DFT results

CuSO4·3H2O (Cc)
functional: r2SCAN+U+rVV10
net moment: 1.00 μB/formula unit

L10 MnPd (P4/mmm)
functional: HSE06
remark: not the ground state
net magnetic moment: 4.81 μB per formula unit

EuMoO<sub>4</sub>Cl (#2)
functional: r²SCAN
magnetic moment: 6.00 μB/formula unit

Ho-Ni-Pb compound HoNiPb<sub>5</sub> (#25)
functional: r²SCAN
remark: 4f moments left out
magnetic moment: 0.00 μB per formula unit

InTiF<sub>4</sub> (indium titanium fluoride) (#62)
functional: r2SCAN+U
remark: the magnetic order is undecided
net magnetic moment: 1.00 μB per formula unit

LaCe2SnO (P4/mmm)
functional: HSE06
remark: another spin order may be lower
net moment: 2.75 μB/formula unit

Y3Pd2Si3 (Cmcm)
functional: r2SCAN+rVV10
magnetic moment: 0.00 μB per formula unit

LaVSe3 (Cmcm)
functional: GGA-PBE
total magnetic moment per formula unit: 0.00 μ_B

Ca3Co2O6 (C2/c)
functional: r2SCAN+U
magnetic moment: 0.00 μB/formula unit

La2FeAlO6 (I4/m)
functional: r2SCAN+rVV10
remark: not the ground state
total magnetic moment per formula unit: 5.0 μB

V-Ni compound VNi<sub>5</sub> (#10)
functional: r²SCAN
total spin moment: 2.0 μB/formula unit

La<sub>3</sub>Hf<sub>4</sub>N<sub>8</sub> (lanthanum hafnium nitride) (#166)
functional: r²SCAN
total magnetic moment per formula unit: 0.00 μB